Formula & Space group & Functional & Result \\
\hline
TaWMo & P3m1, #156 & r²SCAN+rVV10 & cell volume (Z = 1) 49.12 Å³ \\
YSc2N3 & P-3m1, #164 & PBE & cell volume V (Z = 1) 75.33 Å³ \\
YNbO4 & P2/c, #13 & PBE & unit cell volume (12 atoms) 150.1 Å³ \\
Ba2SnPbO6 & P4/mmm & HSE06 & volume of the conventional unit cell 147.8 Å³; number of formula units Z 1 \\
Hf2Li & I4/mmm, #139 & r2SCAN & unit-cell volume (Z = 2) 125.3 Å³ \\
VIr3Al2 & P4/mmm, #123 & HISS & cell volume V 79.32 Å³; number of formula units Z 1; volume per atom 13.22 Å³ \\
Fe7Si & Pm-3, #200 & r2SCAN & unit cell volume (8 atoms) 94.40 Å³ \\
rock-salt PbSe & Fm-3m & r2SCAN & cell volume V (8 atoms) 236.2 Å³ \\
Zr3PtB3 & Cmmm, #65 & r2SCAN & cell volume V 1515 Å³; number of formula units Z 16 \\
Sr2AuZn & R3m, #160 & HSEsol & unit cell volume (hexagonal axes) 412.0 Å³; number of formula units Z 3 \\
Zr4GeAlC2 & P-6m2, #187 & SevenNet-0 (machine-learned potential) & volume of the conventional unit cell (Z = 1) 138.1 Å³ \\
NaZnSH & R-3m, #166 & PET-OMat-S+D3(BJ) (machine-learned potential) & unit cell volume (hexagonal axes) 385.1 Å³; number of formula units Z 6 \\